Crystal & Space group & System & Method & Remark & Result \\
\hline
LaHfTaO6 & P-31c & electrons & r²SCAN + spin-orbit coupling & - & absolute Seebeck coefficient S(T = 900 K) at doping level N = 1e+18 cm⁻³ -843 uV/K; absolute Seebeck coefficient S(T = 900 K) at doping level N = 1e+19 cm⁻³ -645 uV/K; absolute Seebeck coefficient S(T = 900 K) at doping level N = 1e+20 cm⁻³ -446 uV/K; absolute Seebeck coefficient S(T = 900 K) at doping level N = 1e+21 cm⁻³ -248 uV/K \\
Na₂SrOsO₆ & P2₁/c & - & HSE06 & - & calculated Eg (direct) 2.33 eV; calculated band gap including spin-orbit coupling 2.05 eV; calculated Eg^dir (with SOC) 2.25 eV \\
NaAgHgSiTe₄ & I-4 & - & TASK & doubtful & mh* (harmonic average over directions) 0.496 m_e \\
YMoO3 & Pnma & - & HSE06 & not the ground state & calculated bandgap 1.7 eV \\